{"formula": "RbZnAuSe₂", "sg": "Cmme", "xc": "r2SCAN+rVV10", "convex hull distance ΔE_hull [meV/atom]": 9, "energy of cohesion [eV atom⁻¹]": 3.17, "crystallographic density Dx [g/cm3]": 6.25, "energy of formation including the spin-orbit interaction [eV atom⁻¹]": -0.811}
{"formula": "Al0.4375Ga0.5625Sb/In0.5625Al0.4375As on InAs(001)", "xc": "HSE06 + SOC", "electron barrier from Al₀.₄₃₇₅Ga₀.₅₆₂₅Sb into In₀.₅₆₂₅Al₀.₄₃₇₅As [eV]": -0.734, "hole barrier from Al₀.₄₃₇₅Ga₀.₅₆₂₅Sb into In₀.₅₆₂₅Al₀.₄₃₇₅As [eV]": 0.557, "calculated band gap of Al₀.₄₃₇₅Ga₀.₅₆₂₅Sb [eV]": 1.113, "calculated band gap of In₀.₅₆₂₅Al₀.₄₃₇₅As [eV]": 0.936}
{"formula": "Fe₂Cr₂O₉", "sg": "P-1", "xc": "r2SCAN+U+rVV10", "E_form [eV atom⁻¹]": -1.56}
{"formula": "Mn₂RhIr", "sg": "I4/mmm", "xc": "r2SCAN + SOC", "Mn orbital moment for magnetization along the c axis [μ_B]": 0.030, "μ_orb of Mn (spins ∥ a) [μ_B]": 0.042}
{"formula": "C₁₈H₁₂Br₄", "sg": "P-1", "xc": "LDA", "hole effective mass mh* harmonically averaged over directions [m_0]": 0.552}
{"formula": "ZnBeSe2", "sg": "Pmn21", "case": "holes", "xc": "HSE06 + SOC", "thermopower at 600 K for a doping level of 1e+18 cm⁻³ [uV/K]": 543, "thermopower at 600 K for a doping level of 1e+19 cm⁻³ [uV/K]": 348, "thermopower at 600 K for a doping level of 1e+20 cm⁻³ [uV/K]": 172, "thermopower at 600 K for a doping level of 1e+21 cm⁻³ [uV/K]": 68}
{"formula": "Tl₂AsHS₄", "sg": "P1", "xc": "r2SCAN+rVV10", "average volume of thallium atoms by Bader partitioning [Å^3]": 29.7, "average volume of arsenic atoms by Bader partitioning [Å^3]": 14.5, "average volume of hydrogen atoms by Bader partitioning [Å^3]": 5.4, "average volume of sulfur atoms by Bader partitioning [Å^3]": 28.1}
{"formula": "CsBa2Br5", "sg": "Cmcm", "case": "temperature: 300", "xc": "Boltzmann equation in r2SCAN", "mean phonon Γ/ω at room temperature (r2SCAN BTE) [%]": 6.27}